Task: estimate the r2SCAN+U result for SrCrF4 in I4/mcm.
Answer: shear modulus μ 30 GPa and elastic modulus 79 GPa

Task: estimate the optB88-vdW result for Ba4Zn4SiGePb2 in Imm2.
Answer: atomic volume 31.6 Å³ per atom